Formula & Symmetry & Method & Remark & Result & measured \\
\hline
B-Al-P-Si-O glass (cation ratio B:Al:P:Si = 48:29:14:9) & - & r²SCAN+rVV10 & a learned potential made the glass & vibrational contribution to the entropy at room temperature 1.66 k_B per atom; energy of zero-point motion 113 meV atom⁻¹ & - \\
germanium-antimony-selenium-sulfur glass (24 at.% Ge, 19 at.% Sb, 44 at.% Se and 13 at.% S) & - & r²SCAN+rVV10 & a learned potential made the glass & vibrational contribution to the entropy at room temperature 4.83 k_B per atom; energy of zero-point motion 27.6 meV atom⁻¹ & - \\
silver(I) tellurite (Ag2TeO3) & P2$_1$/c & r2SCAN & - & vibrational entropy S$_{vib}$ at T = 50 K 43.8 J/(mol K); vibrational entropy S$_{vib}$ at T = 100 K 92.4 J/(mol K); vibrational entropy S$_{vib}$ at T = 200 K 162.6 J/(mol K); vibrational entropy S$_{vib}$ at T = 298 K 211.2 J/(mol K); vibrational entropy S$_{vib}$ at T = 600 K 307.2 J/(mol K); vibrational entropy S$_{vib}$ at T = 1000 K 381.6 J/(mol K) & - \\
Nb$_3$S$_4$ & P$\bar{3}$m1 & r²SCAN+rVV10 & - & E$_{hull}$ 54 meV atom⁻¹; cohesive energy 5.92 eV per atom; total density of states (TDOS) at E$_F$ 0.30 per eV per atom; unrenormalized Sommerfeld coefficient γ$_0$ 4.90 mJ/(mol K²); calculated density 5.64 g/cm³ & Nb3S4 (P63/m): Sommerfeld coefficient 13.58 mJ/(mol K²) \\
ordered Hf$_2$Fe$_2$CuRhAl$_{0.5}$In$_{1.5}$ & Fmm2 & PBEsol+DMFT & - & Sommerfeld coefficient γ 19.632 mJ/(mol K²) & - \\
NiFe$_5$Cr$_2$ & I4/mmm & PBEsol+DMFT & - & Sommerfeld coefficient γ 81.04 mJ/(mol K²) & - \\
ordered Ta$_{0.5}$Nb$_{0.5}$Se$_3$ & Pm & r²SCAN+rVV10, harmonic, at constant volume & - & r2SCAN harmonic phonon heat capacity at 298 K 94.4 J/(mol K) & - \\
In$_2$Bi$_4$S$_9$ & P$\bar{3}$c1 & r²SCAN+rVV10 & - & vibrational entropy S$_{vib}$ at T = 50 K 93 J/(mol K); vibrational entropy S$_{vib}$ at T = 100 K 225 J/(mol K); vibrational entropy S$_{vib}$ at T = 200 K 429 J/(mol K); vibrational entropy S$_{vib}$ at T = 298 K 566 J/(mol K); vibrational entropy S$_{vib}$ at T = 600 K 819 J/(mol K); vibrational entropy S$_{vib}$ at T = 1000 K 1010 J/(mol K) & - \\